monoclinic Co(NO₃)₂·2H₂O (P2₁/c, monoclinic) by r2SCAN+U+rVV10 → maximum on-site magnetic moment 2.62 Bohr magnetons, saturation magnetisation μ_0M_s 0.00 T, energy gain of the FM state over the most stable alternative spin configuration -7 meV per magnetic atom